Calculated properties

VCrGeC (P-3m1) (no spin) was studied in r2SCAN, where its volume equals 11.4 Å³ per atom.

I4/mmm WSi2(110) on P-3m1 La2O3(0001) was studied in r2SCAN+rVV10, where its shortest distance across equals 2.03 Å and its interface dipole equals 1.26 eV.